Dy1 F4 Na1 (space group #143) (temperature: 300) was studied in Boltzmann equation in r²SCAN, where its directionally averaged lattice contribution to the thermal conductivity at 300 K (DFT, r2SCAN) equals 2.14 W m-1 K-1, its lowest principal lattice thermal conductivity at 300 K from the phonon Boltzmann equation with r2SCAN force constants equals 1.97 W m-1 K-1, its ratio of maximum to minimum directional lattice thermal conductivity at 300 K from the Boltzmann transport equation with the r2SCAN functional equals 1.25 and its mean fractional phonon linewidth ⟨Γ/ω⟩ at T = 300 K from r²SCAN equals 3.6 %. Hf2C (space group P-3m1) was studied in DFT-PBEsol, where its E_f equals -0.68 eV/atom. Within DFT-r2SCAN, TiVCrFe (space group P4mm) is found to have a bare Drude plasma energy of 4.69 eV, a lowest of the three principal unscreened plasma energies of 4.45 eV, a lowest plasmon frequency of 10.47 eV, a solar energy absorption of an opaque layer of 43 %, a visible light transmission (VLT) through a 10 nm film of 18 % and a width of the hyperbolic frequency range of 0.00 eV. Within DFT-r2SCAN, Ba8 Pd4 Pt1 (space group #166) is found to have a total spin moment (SOC included) of 0.61 μB per formula unit. F6 K3 N1 O3 Si1 (space group #194) was studied in DFT-r2SCAN, where its energy above the ground-state hull equals 0.0 meV per atom, its E_coh equals 4.42 eV/atom and its crystallographic density D_x equals 2.76 g/cm³. Within DFT-HSE06, Br6 Cs3 In2 Tl1 (space group #12) is found to have a theoretical E_g^dir of 3.29 eV, a theoretical band gap including spin-orbit coupling of 3.20 eV and a theoretical E_g^dir (with SOC) of 3.21 eV. Gd2 Mn3 S12 Sb4 (space group #2) was studied in DFT-r2SCAN, where its stiffness coefficient c11 equals 97.2 GPa, its stiffness coefficient c12 equals 26.0 GPa, its stiffness coefficient c13 equals 24.1 GPa, its stiffness coefficient c22 equals 73.5 GPa, its stiffness coefficient c23 equals 28.9 GPa and its stiffness coefficient c33 equals 83.3 GPa. Within DFT-r2SCAN, Ga6 Ir1 Rh5 (space group #71) is found to have an electronic density of states at the Fermi level N(E_F) of 0.36 per eV per atom. γ-magnesium orthogermanate (+3.6% uniaxial deformation along [001]) was studied in DD-r²SCANH, where its theoretical E_g^dir equals 6.648 eV. In the lab, Mg2GeO4 (spinel, Fd-3m) shows an optical gap of 5.1 eV (film, spectroscopic ellipsometry). Be2 K3 O6 Pa1 (space group #164) was studied in DFT-r2SCAN, where its energy above the ground-state hull equals 54 meV per atom, its E_coh equals 5.53 eV/atom, its crystallographic density D_x equals 3.97 g/cm³ and its DFT+SOC formation energy equals -2.743 eV/atom. stannite-type copper zinc silicon sulfide was studied in DFT-r2SCAN (remark: signs depend on the cell's orientation), where its r41 equals 0.83 pm/V and its r63 equals 0.36 pm/V. Within DFT-r2SCAN, Y6PdSe5 (space group C2/m) is found to have a stiffness coefficient c46 of 16.8 GPa.